Computed values

| crystal | space group | functional | remark | result | expt. |
|---|---|---|---|---|---|
| Cu1 Mn1 O6 Sr3 | C2/c | r²SCAN+U | - | paramagnetic Curie temperature θ<sub>p</sub> -25 K | - |
| B1 Cd1 F5 | C2/c | r2SCAN | - | principal component of the electric field gradient at the cadmium site -17.1 ×10²¹ V/m²; EFG asymmetry parameter η at the Cd site 0.15; principal component of the electric field gradient at the boron site -0.095 ×10²¹ V/m²; EFG asymmetry parameter η at the B site 0.76; absolute value of the nuclear quadrupole coupling constant of boron 0.093 MHz; max. NQR freq. (B) 0.051 MHz | - |
| interface between Al<sub>0.7</sub>B<sub>0.3</sub>O<sub>1.5</sub> and 4H-SiC | - | r²SCAN with hybrid band edges | a learned potential made the glass; this method failed a lab check: barrier for electrons | conduction-band offset ΔE<sub>c</sub> (barrier for electrons) 1.66 eV | - |
| Mg2 Pd1 Sc2 | I4/mmm | r2SCAN | - | ρλ along the worst axis 26.0 ×10⁻¹⁶ Ω m² | - |
| ZrTiS4 | P2/m | r²SCAN+rVV10 | - | closest Ti–S contact distance 2.44 Å; closest Zr–S contact distance 2.54 Å | - |
| C1 Hf1 N3 Ti3 | Pm-3m | r2SCAN | - | ⟨q<sub>Bader</sub>⟩(Hf) 2.21 e; ⟨q<sub>Bader</sub>⟩(Ti) 1.79 e; ⟨q<sub>Bader</sub>⟩(C) -1.96 e; ⟨q<sub>Bader</sub>⟩(N) -1.87 e | - |
| Ca5 P8 | C2/m | diffusion Monte Carlo on cohesion (with LDA's fixed nodes, against r²SCAN) | - | cohesive energy correction ΔE<sub>coh</sub> from diffusion quantum Monte Carlo -0.19 eV atom⁻¹ | - |
| Pr3Cu4Sn4 | Immm | r2SCAN | 4f moments left out | net spin moment 0.0 Bohr magnetons per atom | - |
| alpha-Al<sub>2</sub>O<sub>3</sub> | - | revPBE | - | C<sub>33</sub> 439 GPa; C<sub>44</sub> 124 GPa; C<sub>66</sub> 145 GPa | C33 498 GPa (trigonal, single crystal, 298 K, adiabatic), C44 147.4 GPa (sapphire, single crystal, 298 K, resonance), C66 167 GPa (trigonal, single crystal) |
| C1 Cr1 V3 | C2/m | r2SCAN | - | electronic density of states at the Fermi level N(E<sub>F</sub>) 0.35 per eV per atom | - |
| trigonal SiO<sub>2</sub>(10-10)/rhombohedral Sr<sub>3</sub>V<sub>2</sub>O<sub>8</sub>(0001) interface | - | r²SCAN+rVV10 with HSE06 band edges | - | hole barrier from the film into the substrate -0.62 eV; electron barrier from the substrate into the film 2.01 eV | - |
| Cl2 Cr4 O7 Si2 | Pc | r²SCAN+U | - | ⟨q<sub>Bader</sub>⟩(Cr) 1.47 e; ⟨q<sub>Bader</sub>⟩(Si) 3.33 e; ⟨q<sub>Bader</sub>⟩(O) -1.57 e; ⟨q<sub>Bader</sub>⟩(Cl) -0.76 e | - |